Simulation summary

According to r2SCAN+rVV10, C11H10Br2N4 (C2/c) has a formation energy relative to the convex hull of 301 meV atom⁻¹, a cohesive energy Ec of 4.83 eV per atom and a density of 1.99 g cm⁻³.

According to r²SCAN, Ba2Au3SnGe4 (P-4m2) has a NN Au–Ge separation of 2.61 Å, a NN Sn–Ge separation of 2.79 Å and a NN Ba–Ge separation of 3.49 Å.

At the r2SCAN+U shifted to the HSE06 gap level, GaVO3 (P21/m) shows a 589 nm refractive index for polarization 5° off the c-axis of 1.95, an index of refraction at 28° to the b-axis for a wavelength of 589 nm of 2.03 and an index of refraction at 589 nm along a principal axis tilted 29° from a of 2.03.

According to PBEsol+DMFT, PdCo7 (P-6m2) ((10-10) in-plane biaxial strain of -0.5%) has a largest long-lived d-shell local moment in the paramagnetic state of 0.877 Bohr magnetons, a largest instantaneous d-shell moment m_inst of 1.647 Bohr magnetons and a quasi-particle mass in units of the bare band mass of 2.303.

At the r²SCAN level, ZrLaKO4 (P-42_1m) shows an electron effective mass in the ab plane of 0.58 m_0.

According to r2SCAN+rVV10, YGdPI2 (P3m1) has a cell volume per atom of 30.9 Å³ per atom.

At the r²SCAN level, NiNb6As2 (P-62m) shows an ωp of 2.80 eV, an rms Fermi velocity ⟨v_F²⟩^(1/2) of 2.49 ×10⁵ m/s, a ρ·λ of 17.1 ×10⁻¹⁶ Ω m², an ωp,min of 2.66 eV, a ħω_p (max) of 3.06 eV and a ρλ product along the best axis of 13.7 ×10⁻¹⁶ Ω m².

According to r²SCAN, monoclinic Tb2O3 has a frequency of the highest polar LO mode of 626 cm-1.